Computed values

Cu3NbSeS3 [R3m], electrons in the conduction band; HSE06 + SOC; Seebeck coefficient at 900 K (doping 1e+18 per cm³): -744 μV/K; Seebeck coefficient at 900 K (doping 1e+19 per cm³): -546 μV/K; Seebeck coefficient at 900 K (doping 1e+20 per cm³): -348 μV/K; Seebeck coefficient at 900 K (doping 1e+21 per cm³): -157 μV/K
Sr3AgSbO6 [R-3c], hole carriers; r2SCAN + SOC (remark: The holes are so heavy that they may hop rather than move in bands, which the calculation assumes); Seebeck coefficient at 900 K (doping 1e+18 per cm³): 827 μV/K; Seebeck coefficient at 900 K (doping 1e+19 per cm³): 628 μV/K; Seebeck coefficient at 900 K (doping 1e+20 per cm³): 430 μV/K; Seebeck coefficient at 900 K (doping 1e+21 per cm³): 230 μV/K
Sn2SeS3 [Cm], hole carriers; HSE06 + SOC; Seebeck coefficient at 900 K (doping 1e+18 per cm³): 753 μV/K; Seebeck coefficient at 900 K (doping 1e+19 per cm³): 554 μV/K; Seebeck coefficient at 900 K (doping 1e+20 per cm³): 358 μV/K; Seebeck coefficient at 900 K (doping 1e+21 per cm³): 174 μV/K
Sb2SeS2 [R-3m], electrons in the conduction band; r2SCAN + SOC (remark: The undoped crystal's own electrons and holes change the coefficient by 10 μV/K or more up to 10¹⁸ per cm³ at 600 K and up to 10¹⁹ at 900 K, and the second set's often at heavier doping and lower temperature too. Those values hang on the gap, and on giving electrons and holes the same relaxation time. r2SCAN usually makes a gap too narrow. HSE06 gives these bands a gap of 0.76 eV); Seebeck coefficient at 900 K (doping 1e+18 per cm³): -107 μV/K; Seebeck coefficient at 900 K (doping 1e+19 per cm³): -267 μV/K; Seebeck coefficient at 900 K (doping 1e+20 per cm³): -158 μV/K; Seebeck coefficient at 900 K (doping 1e+21 per cm³): -115 μV/K
M'-lutetium tantalate [P2/c], electrons in the conduction band; r2SCAN + SOC; Seebeck coefficient at 900 K (doping 1e+18 per cm³): -798 μV/K; Seebeck coefficient at 900 K (doping 1e+19 per cm³): -599 μV/K; Seebeck coefficient at 900 K (doping 1e+20 per cm³): -401 μV/K; Seebeck coefficient at 900 K (doping 1e+21 per cm³): -208 μV/K
BaSrTi2O6 (BST50) [P4/mmm], hole carriers; HSE06 + SOC; Seebeck coefficient at 900 K (doping 1e+18 per cm³): 847 μV/K; Seebeck coefficient at 900 K (doping 1e+19 per cm³): 649 μV/K; Seebeck coefficient at 900 K (doping 1e+20 per cm³): 451 μV/K; Seebeck coefficient at 900 K (doping 1e+21 per cm³): 254 μV/K
AlSbO4 [Cmmm], electrons; r2SCAN + SOC; Seebeck coefficient at 900 K (doping 1e+18 per cm³): -492 μV/K; Seebeck coefficient at 900 K (doping 1e+19 per cm³): -297 μV/K; Seebeck coefficient at 900 K (doping 1e+20 per cm³): -125 μV/K
SrCaGaGeN [P21/m], electrons in the conduction band; HSE06 + SOC; Seebeck coefficient at 900 K (doping 1e+18 per cm³): 147 μV/K; Seebeck coefficient at 900 K (doping 1e+19 per cm³): -125 μV/K; Seebeck coefficient at 900 K (doping 1e+20 per cm³): -282 μV/K; Seebeck coefficient at 900 K (doping 1e+21 per cm³): -110 μV/K
Li4Ca(BO3)2 [Pnnm], electrons in the conduction band; HSE06 + SOC; Seebeck coefficient at 900 K (doping 1e+18 per cm³): -582 μV/K; Seebeck coefficient at 900 K (doping 1e+19 per cm³): -385 μV/K; Seebeck coefficient at 900 K (doping 1e+20 per cm³): -197 μV/K; Seebeck coefficient at 900 K (doping 1e+21 per cm³): -57 μV/K
CuP2 (copper diphosphide) [P21/c], hole carriers; r2SCAN + SOC (remark: The undoped crystal's own electrons and holes change the coefficient by 10 μV/K or more up to 10¹⁸ per cm³ at 900 K, and the second set's often at heavier doping and lower temperature too. Those values hang on the gap, and on giving electrons and holes the same relaxation time. r2SCAN usually makes a gap too narrow. HSE06 gives these bands a gap of 1.52 eV); Seebeck coefficient at 900 K (doping 1e+18 per cm³): 504 μV/K; Seebeck coefficient at 900 K (doping 1e+19 per cm³): 534 μV/K; Seebeck coefficient at 900 K (doping 1e+20 per cm³): 341 μV/K; Seebeck coefficient at 900 K (doping 1e+21 per cm³): 151 μV/K
BaRu2Ge2 [Fddd], holes; HSE06 + SOC; Seebeck coefficient at 900 K (doping 1e+18 per cm³): 29 μV/K; Seebeck coefficient at 900 K (doping 1e+19 per cm³): 29 μV/K; Seebeck coefficient at 900 K (doping 1e+20 per cm³): 36 μV/K; Seebeck coefficient at 900 K (doping 1e+21 per cm³): 65 μV/K
SrGaAs [Pnma], hole carriers; HSE06 + SOC; Seebeck coefficient at 900 K (doping 1e+18 per cm³): 13 μV/K; Seebeck coefficient at 900 K (doping 1e+19 per cm³): 17 μV/K; Seebeck coefficient at 900 K (doping 1e+20 per cm³): 55 μV/K; Seebeck coefficient at 900 K (doping 1e+21 per cm³): 37 μV/K